DFT results

At the r2SCAN+D3(BJ) level, Pt<sub>3</sub>TeS<sub>5</sub> (#8) (+1.5% uniaxial strain along [010]) shows a lowest optical phonon at the zone centre (negative if imaginary) of 58.09 cm⁻¹. At the DFT (PBEsol) level, InAlN2 (P-4m2) shows a lowest optical phonon at the zone centre (negative if imaginary) of 201.7 cm⁻¹. At the DFT (PBEsol) level, LiTlO<sub>2</sub> (#156) shows a lowest optical phonon at the zone centre (negative if imaginary) of 160.8 cm⁻¹. At the PET-OMAD-S (machine-learned potential) level, LiHfRhPb (#216) shows a lowest optical phonon at the zone centre (negative if imaginary) of 125.1 cm⁻¹, a mean lattice thermal conductivity at 300 K of 5.789 W/(m K) and a mean lattice thermal conductivity at 300 K with a single isotope of each element of 5.826 W/(m K).